DFT results

| formula | symmetry | system | method | result |
|---|---|---|---|---|
| P6/mmm TaB2(0001) on P63/mmc CuScO2(11-22) | - | - | r2SCAN+rVV10 | smallest cross-interface atomic separation 1.91 Å; dipole potential step across the interface 1.73 eV |
| MgV5O12 | P1 | - | r2SCAN+U | second-order elastic constant C44 31.2 GPa; second-order elastic constant C55 38.0 GPa; second-order elastic constant C66 36.6 GPa; second-order elastic constant C14 -0.1 GPa; second-order elastic constant C15 0.0 GPa; second-order elastic constant C16 -2.4 GPa |
| NaBaFeAmO6 | F-43m | - | r2SCAN+U | electric field gradient (EFG) V_zz at sodium nuclei 0.099 ×10²¹ V/m²; Na quadrupolar asymmetry parameter η_Q 0.00; Na quadrupolar coupling magnitude 0.250 MHz; highest-frequency Na NQR line 0.125 MHz; electric field gradient (EFG) V_zz at barium nuclei 0.84 ×10²¹ V/m²; Ba quadrupolar asymmetry parameter η_Q 0.00 |
| SrIrNiB2 | I-4m2 | - | r²SCAN | density ρ 8.017 g cm⁻³; mean NN distance 2.289 Å; lattice constant a 3.686 Å; c-axis lattice parameter 10.98 Å; average distance from the Ni site to its 4 nearest neighbors 2.069 Å |
| Ag2ZnSiS4 | Pc | Fe on Zn's site, in the growth that favours it most | r2SCAN with HSE06 band edges | formation energy at the VBM for charge state +1 -0.82 eV; formation energy at the VBM for charge state 0 0.02 eV; formation energy at the VBM for charge state -1 2.60 eV |
| C8H10Li4O13 | C2221 | - | r2SCAN+rVV10 | E_form -1.2 eV/atom |
| Ag5Cu4 | R3 | - | EAM (force field) | bulk modulus B 115 GPa |
| CsRbAuF6 | Cm | - | r²SCAN | electron effective mass 11.00 m0 |